According to DFT (r2SCAN), CuSn2Sb3 [Cc] has a volume of the conventional unit cell (24 atoms) of 761.5 Å³.
At the DFT (PBE) level, Ti₁₃Cr₈Al₉ [R3m, no. 160] shows a cell volume (hexagonal axes) of 1408 Å³ and a number of atoms in the cell of 90.
At the DFT (r2SCAN) level, NbCoGa [P6₃/mmc, no. 194] shows a cell volume V of 85.20 Å³ and a number of atoms in the cell of 6.
At the DFT (r2SCAN) level, YNb₇Zn₂ [P4/mmm, no. 123] shows a unit cell volume of 184.1 Å³ and a number of atoms in the cell of 10.
According to DFT (r2SCAN), Ba2CuAg3O4 [C2/m] has a cell volume V (Z = 2) of 360.6 Å³.
According to r2SCAN+rVV10, C₁₅H₁₁CrNO₃ [P1̄, no. 2] has a unit cell volume of 621.2 Å³ and a number of formula units Z of 2.
At the rev-vdW-DF2 level, K₂Li₂HfSe₄ [C2/m, no. 12] shows a conventional cell volume (18 atoms) of 434.9 Å³ and a volume per atom of 24.16 Å³.
According to DFT (LDA), Sr2CdBiSb [Cmc21] has a cell volume V (Z = 4) of 637.7 Å³.
At the DFT (PBEsol) level, Ca2HgO3 [Immm] shows a volume of the unit cell (Z = 2) of 164.5 Å³.
At the SCAN level, Sr2CaS3 [P-3m1] shows a cell volume V (6 atoms) of 156.0 Å³ and a volume per atom of 26.00 Å³.
At the DFT (r2SCAN) level, MgZn2O3 [Immm] shows a unit cell volume (Z = 2) of 115.3 Å³.
According to DFT (r2SCAN), RuNbO₄ [Cmmm, no. 65] has a unit cell volume (12 atoms) of 134.2 Å³.
According to DFT (PBEsol), BaPd₂P₂ [P4/mmm, no. 123] has a volume of the unit cell (5 atoms) of 99.52 Å³.
According to BEEF-vdW, Y3Pt2Hg3 [P-62m] has a conventional cell volume (8 atoms) of 190.4 Å³.
At the MACE-MPA-0 (machine-learned potential) level, Ca₂SiTe₄ [P2/m, no. 10] (remark: doubtful: it relaxed to a cell whose proportions differ from the given one's by over 8%) shows a cell volume of 214.5 Å³ and a number of formula units Z of 1.
According to r2SCAN+D3(BJ), GeSeTe [Pmm2, no. 25] has a volume of the conventional unit cell (3 atoms) of 85.89 Å³.
At the Stillinger-Weber (force field) level, Cd4SSe3 [P3m1] shows a volume of the conventional unit cell (8 atoms) of 215.6 Å³.
According to HSE06+D3(BJ), C₉H₃Br₂NO₂S [C2/c, no. 15] has a unit cell volume (Z = 8) of 1964 Å³.
At the DFT (r2SCAN) level, AgNbO3 [C2/m] shows a volume of the conventional unit cell (Z = 8) of 570.0 Å³.
At the DFT (r2SCAN) level, Li4NpO5 [I4/m] shows a volume of the unit cell (Z = 2) of 195.5 Å³.
At the DFT (PBEsol) level, GeSiO3 [Pm-3m] shows a volume of the conventional unit cell (Z = 1) of 45.98 Å³ and a volume per atom of 9.195 Å³.
At the PET-OMAD-S (machine-learned potential) level, TaAs [I4₁md, no. 109] shows a volume of the conventional unit cell (Z = 4) of 136.6 Å³ and a volume per atom of 17.08 Å³.
At the DFT (r2SCAN) level, V₃Rh₂ [I4/mmm, no. 139] shows a unit cell volume of 136.8 Å³ and a number of formula units Z of 2.
According to DFT (r2SCAN), RbCuSe [Cmcm, no. 63] has a conventional cell volume of 367.8 Å³, a number of formula units Z of 4 and a volume per atom of 30.65 Å³.
According to CHGNet 0.3.0 (machine-learned potential), Ba₂CoO₃ [Immm, no. 71] has a unit cell volume of 216.6 Å³, a number of formula units Z of 2 and a volume per atom of 18.05 Å³.
At the DFT (r2SCAN) level, La₂Y₂Sn₂O [I4/mmm, no. 139] shows a volume of the unit cell (Z = 2) of 377.9 Å³.
At the r2SCAN+rVV10 level, HfTeSe [C2/m] shows a volume of the conventional unit cell of 339.5 Å³, a number of atoms in the cell of 12 and a volume per atom of 28.29 Å³.
According to DFT (r2SCAN), Cs₂KNaOI₂ [Immm, no. 71] has a unit cell volume (14 atoms) of 533.0 Å³.
At the DFT (r2SCAN) level, Sr₂LaFe₂O₇ [I4/mmm, no. 139] shows a unit-cell volume (24 atoms) of 302.9 Å³ and a volume per atom of 12.62 Å³.
At the DFT (PBEsol) level, HfSnO4 [P-4m2] shows a conventional cell volume of 67.09 Å³, a number of atoms in the cell of 6 and a volume per atom of 11.18 Å³.
According to DFT (PBEsol), InAlS₃ [R3̄, no. 148] has a unit cell volume (hexagonal axes, 30 atoms) of 582.2 Å³.
According to r2SCAN+D4, Li₃Ge₄Br₁₁ [P1̄, no. 2] has a unit cell volume (18 atoms) of 516.2 Å³.